r2SCAN predicts that RbLiF2 (C2/c) (remark: without LO-TO splitting) has a highest-frequency Γ mode without LO–TO splitting of 621 cm⁻¹.
HSE06+D3 gives Br$_5$ILi$_2$Te (Cm) (remark: without LO-TO splitting) a highest-frequency Γ mode without LO–TO splitting of 264 cm⁻¹.
r²SCAN+D3(BJ)-ATM predicts that CdMgS2 (Pmn21) (remark: without LO-TO splitting) has a highest-frequency Γ mode without LO–TO splitting of 358 cm⁻¹.
PBEsol predicts that Ag$_4$BrCl$_3$ (I$\bar{4}$2m) (remark: without LO-TO splitting) has a highest-frequency Γ mode without LO–TO splitting of 202 cm⁻¹.
PET-MAD-S 1.6 (machine-learned potential) gives F$_6$PbPd (R$\bar{3}$m) (remark: without LO-TO splitting) a highest-frequency Γ mode without LO–TO splitting of 558 cm⁻¹.
PET-OMat-S (machine-learned potential) gives CeCs$_2$I$_6$ (Fm$\bar{3}$m) (remark: without LO-TO splitting) a highest-frequency Γ mode without LO–TO splitting of 157 cm⁻¹.
PBEsol gives Au$_2$CdSn (Fm$\bar{3}$m) (remark: without LO-TO splitting) a highest-frequency Γ mode without LO–TO splitting of 100 cm⁻¹.
PET-OMat-S (machine-learned potential) gives GeHfO$_8$Pb$_2$ (Cmm2) (remark: without LO-TO splitting) a highest-frequency Γ mode without LO–TO splitting of 704 cm⁻¹.